When rhombohedral Pb4CdS3Se2 (R3m) is calculated with DFT-HSE06, the unit-cell volume (hexagonal axes) is 789.2 Å³, the number of atoms in the cell is 30 and the volume per atom is 26.31 Å³. We ran PET-MAD-S 1.6+D3(BJ) (machine-learned potential) on cubic calcium metavanadate (CaV2O6) (Fm-3m) and found that its volume of the unit cell is 403.4 Å³ and its number of atoms in the cell is 36. When orthorhombic V4O9 (Pnma) is calculated with HISS, the volume of the unit cell is 608.7 Å³ and the number of atoms in the cell is 52. When TiCoNiAl (P4mm) is calculated with MACE-MPA-0 (machine-learned potential), the conventional cell volume is 50.60 Å³ and the number of atoms in the cell is 4. We ran DFT-PBEsol on hexagonal zinc germanium nitride (ZnGeN2) (P-6m2) and found that its cell volume is 44.62 Å³, its number of formula units Z is 1 and its volume per atom is 11.15 Å³. We ran EAM (force field) on D022 TaPd3 and found that its volume of the conventional unit cell is 125.9 Å³ and its number of formula units Z is 2. We ran DFT-r2SCAN on orthorhombic Ti2NbVSi4 (Pmmm) and found that its volume of the conventional unit cell is 115.0 Å³ and its number of atoms in the cell is 8. We ran DFT-PBEsol on trigonal Ni2PCl (P3m1) and found that its unit cell volume is 58.85 Å³, its number of formula units Z is 1 and its volume per atom is 14.71 Å³. When rhombohedral AsPSe3 (R3m) is calculated with r²SCAN+rVV10, the cell volume (hexagonal axes) is 330.3 Å³ and the number of atoms in the cell is 15. When SeS (P1) is calculated with rev-vdW-DF2 (remark: doubtful: it relaxed to a cell whose proportions differ from the given one's by over 8%), the conventional cell volume (Z = 3) is 145.4 Å³. We ran SevenNet-l3i5 (machine-learned potential) on hexagonal TaVGe (P-62m) and found that its volume of the conventional unit cell (Z = 3) is 138.0 Å³. We ran DFT-HSE06 on tetragonal Na2HgTe2 (I4/mmm) and found that its cell volume (10 atoms) is 373.4 Å³. When orthorhombic Ta3W2Mo (Cmm2) is calculated with optB88-vdW, the conventional cell volume (12 atoms) is 203.3 Å³. When B2 ScRu (Pm-3m) is calculated with PET-OMAD-S (machine-learned potential), the unit cell volume is 31.68 Å³, the number of atoms in the cell is 2 and the volume per atom is 15.84 Å³. We ran DFT-PBE on L10 CoNi (P4/mmm) and found that its volume of the conventional unit cell (2 atoms) is 21.82 Å³. We ran DFT-r2SCAN on Ruddlesden-Popper Sr2FeO4 and found that its volume of the conventional unit cell (14 atoms) is 182.4 Å³.